Calculated properties

Crystal; Symmetry; Theory; Result
Ba2Pd3P3; Immm; DFT-r2SCAN; unit cell volume (32 atoms) 664.9 Å³
CdN2Si; Pna2_1, no. 33; r²SCAN+rVV10; unit cell volume (16 atoms) 188.2 Å³
Cd2Mg4S3Se3; P3m1; DFT-PBEsol; "unit cell volume 299.8 Å³; number of formula units Z 1"
SrPtO3; Cmcm; MACE-MPA-0 (machine-learned potential); unit cell volume (Z = 4) 256.9 Å³